Calculated properties

HSE06 gives Li₈MnCrP₄O₈ [P4̄, no. 81] a formation energy of -2.0 eV/atom.
LDA predicts that POCl₃ [Pmn2₁, no. 31] (under an applied pressure of 4.5 GPa) has a computed band gap of 4.6 eV.
r2SCAN predicts that Ni2AuSi4 [R-3m] has a mean Bader charge (Ni) of -0.93 e, a mean Bader charge (Au) of -0.56 e and a mean Bader charge (Si) of 0.61 e.
r²SCAN + SOC gives GaCa₃As₃ [Pnma, no. 62] (remark: The undoped crystal's own electrons and holes change the coefficient by 10 μV/K or more up to 10¹⁹ per cm³ at 900 K, and the second set's often at heavier doping and lower temperature too. Those values hang on the gap, and on giving electrons and holes the same relaxation time. r2SCAN usually makes a gap too narrow. HSE06 gives these bands a gap of 0.95 eV) a undoped Seebeck coefficient with scattering by density of states (600 K) of 10 μV/K and a undoped Seebeck coefficient with scattering by density of states (900 K) of -124 μV/K.
HSE06 predicts that AlW₂C [P6₃/mmc, no. 194] has a volume of 13 Å³/atom.
r2SCAN predicts that a neutral vacant N site (Vac_N) in SrN₂O₆ [Pa3̄, no. 205] (N-rich) has a unrelaxed formation energy of 7.42 eV and a change of net moment of 1 μB.
r2SCAN gives a neutral Hf vacancy in HfZrCr4 [F-43m] (24-atom cell) a density of states within about 0.4 eV of the Fermi level of 1.086 states/eV per atom.
r²SCAN with HSE06 band edges gives a C substitutional on N (C_N) in P₄ON₆ [Pnnm, no. 58] (Wyckoff position 4g (0.1, 0.14, 0)) (remark: further charges may be stable) a transition level above valence band (0/-1) of 2.20 eV and a transition level below conduction band (0/-1) of 3.81 eV.
PBEsol predicts that In₂Al₄As₅Bi [P3m1, no. 156] (-2.25% biaxial strain parallel to (0001)) has a volume of 25 Å³/atom.
r2SCAN gives MgHf5Ir6 [Immm] a mean Bader basin volume (Mg) of 5.2 Å³, a mean Bader basin volume (Hf) of 12.2 Å³ and a mean Bader basin volume (Ir) of 22.9 Å³.
r2SCAN gives La2CrO2Se2 [P-1] (at 600 K) a median free path (heat carriers) of 6.3 nm, a median speed (heat carriers) of 2.3 km/s and a median lifetime (heat carriers) of 2.8 ps.
r²SCAN+U gives Cr₂P₅O₁₆ [P2/c, no. 13] a hole mass (along a) of 3.0 m_e and a hole mass (along b) of 4.5 m_e.
r2SCAN predicts that SnHf₄C₂Sb [P6̄m2, no. 187] has a plasma frequency of 4.84 eV, a rms Fermi velocity of 5.83 ×10⁵ m/s, a resistivity times mean free path of 13.1 ×10⁻¹⁶ Ω m², a lowest plasma frequency of 2.83 eV, a highest plasma frequency of 5.59 eV and a resistivity times mean free path along best axis of 9.92 ×10⁻¹⁶ Ω m².
PBEsol predicts that CuAlSeTe [Cc] has a formation energy of -0.4 eV/atom.
SevenNet-0 (machine-learned potential) gives Tb2CuInC [P4/mmm] a formation energy of -0.3 eV/atom.
PBEsol gives Bi₂GeO₅ [Cmc2₁, no. 36] (-1% biaxial strain parallel to (100)) a mean electron effective mass of 0.47 m_e.
r2SCAN gives RhPdCuGe [F-43m] a volume of 13 Å³/atom.
r2SCAN gives GaCdCuS₃ [Cm, no. 8] a formation energy of -0.7 eV/atom.
r2SCAN predicts that MnCs₃H₅ [I4/mcm, no. 140] has a rms displacement along one axis at 0 K (Cs) of 0.054 Å, a rms displacement along one axis at 0 K (Mn) of 0.060 Å and a rms displacement along one axis at 0 K (H) of 0.183 Å.
HSE06 predicts that Na₃HI₂ [C2/c, no. 15] has a computed least direct gap of 5.20 eV and a computed band gap with spin-orbit coupling of 4.99 eV.
r2SCAN predicts that Fe₃TiC [Pm3̄m, no. 221] has a unscreened plasma energy of free electrons of 2.97 eV, a lowest plasmon of 12.42 eV, a sunlight absorbed by an opaque piece of 47 %, a daylight through a 10 nm film of 18 % and a mean interband ε2 from 800 to 2500 nm of 23.
r²SCAN+U gives MoTaHfO₆ [P3̄1c, no. 163] a mean Bader charge (Hf) of 2.69 e, a mean Bader charge (Ta) of 2.99 e, a mean Bader charge (Mo) of 2.08 e and a mean Bader charge (O) of -1.29 e.
r2SCAN predicts that IrRhTa [P6₃/mmc, no. 194] has a volume of 15 Å³/atom.
r²SCAN+rVV10 predicts that Ag3InAl2Se6 [I-4] has a formation energy of -0.6 eV/atom.